DFT results

| Formula | Symmetry | Theory | Result |
|---|---|---|---|
| Co$_{5}$Al$_{2}$SiB$_{2}$ | P4/mbm, tetragonal | r²SCAN | 3d-projected local density of states at the Fermi level per eV per cobalt atom 0.44; 3p-projected local density of states at the Fermi level per eV per aluminum atom 0.11; 3p-projected local density of states at the Fermi level per eV per silicon atom 0.15; 2p-projected local density of states at the Fermi level per eV per boron atom 0.12 |
| titanium cobalt telluride (Ti$_{6}$CoTe$_{2}$) | P$\bar{6}$2m, hexagonal | r²SCAN | principal EFG component V$_{zz}$ at the Co site 5.76 ×10²¹ V/m²; quadrupole asymmetry parameter for cobalt 0.00; Co NQCC (absolute value) 58.5 MHz; max. NQR freq. (Co) 12.5 MHz; principal EFG component V$_{zz}$ at the Te site -5.57 ×10²¹ V/m²; quadrupole asymmetry parameter for tellurium 0.00 |